Crystal & Space group & Functional & Result \\
\hline
tetragonal PdIrLa2C & P4/mmm, tetragonal & r2SCAN meta-GGA & unit-cell volume 109.1 Å³; number of formula units Z 1 \\
rock-salt GeS & Fm-3m, cubic & GGA-PBEsol & unit-cell volume (Z = 4) 151.4 Å³ \\
orthorhombic Zr4N4BrClI2 & Ama2, orthorhombic & r²SCAN+D3(BJ) & unit-cell volume 1096 Å³; number of atoms in the cell 48 \\
monoclinic Ti2SnBaO6 & Cm, monoclinic & MACE-MPA-0 (machine-learned potential) & unit-cell volume 269.3 Å³; number of formula units Z 2 \\